First-principles data

Crystal & Symmetry & Functional & Calculated band gap [eV] \\
\hline
Ru3Ir & Immm & DFT-r2SCAN & 0.0 \\